Li(100) (Im-3m)/TaAs(001) (I41md) interface, lattice match 2 by r²SCAN+rVV10 -> minimum atom–atom distance between film and substrate 2.50 Å
Mn3B7O13Br in F-43c by r²SCAN+U -> average atomic basin volume of manganese from Bader analysis 11.4 Å3, average atomic basin volume of boron from Bader analysis 1.2 Å3, average atomic basin volume of oxygen from Bader analysis 12.0 Å3, average atomic basin volume of bromine from Bader analysis 32.9 Å3
Fe6Ni5Pd intermetallic in Cmmm by DFT-r2SCAN -> net magnetization 1.76 T, spin polarization ratio at the Fermi level -49 %
CaCu2Zn2B (calcium copper zinc boride) in P4/mmm, cell parameters taken from CaRu2Zn2B by DFT-HSE06 -> DOS near EF (about ±0.2 eV) 0.232 states/eV per atom
Lu3Cu6ScIn2O12 in C2/m by r²SCAN+U -> elastic modulus 106 GPa
Ca5Al9 intermetallic in R-3m by DFT-r2SCAN -> ΔEf -0.34 eV atom⁻¹
AuGaSn intermetallic in P4/nmm by DFT-r2SCAN -> ΔEf -0.11 eV atom⁻¹
Na2MnF5 (sodium manganese fluoride) in P21/c by r²SCAN+U -> Pugh ratio (K/G) 2.55, longitudinal wave speed cL 4.58 km/s, transverse wave speed cT 2.32 km/s, average elastic wave velocity vm 2.60 km/s, TD 331 K, minimal lattice thermal conductivity (k_min) 0.94 W/(m K)
MgVO2 in R-3m, temperature: 300 by r²SCAN+U (remark: without scattering by spins) -> maximum directional κL at room temperature from the r2SCAN+U phonon Boltzmann transport equation 40.45 W/(m K), average κL at room temperature without isotope scattering (r2SCAN+U, phonon BTE) 39.12 W/(m K), κph,a (300 K, r2SCAN+U BTE) 40.45 W/(m K), lattice thermal conductivity along the b axis at room temperature (BTE, r2SCAN+U) 40.45 W/(m K), c-axis lattice thermal conductivity at room temperature from the Boltzmann transport equation with r2SCAN+U 30.71 W/(m K)
Sc4Co3Ru in P4/mmm by DFT-r2SCAN -> elastic tensor component C11 216 GPa, elastic tensor component C12 50.0 GPa, elastic tensor component C13 51.9 GPa, elastic tensor component C33 215 GPa, elastic tensor component C44 53.2 GPa, elastic tensor component C66 64.7 GPa
KBiNiTeO6 in Pc by r²SCANh -> ΔEf -1.36 eV atom⁻¹
TaMo3 in Fm-3m by DFT-HSE06 -> ΔEf -0.12 eV atom⁻¹